formula & symmetry & functional & volume [Å³ per atom] \\
\hline
Mg3PbSe4 & I-42m & r²SCAN & 29.2 \\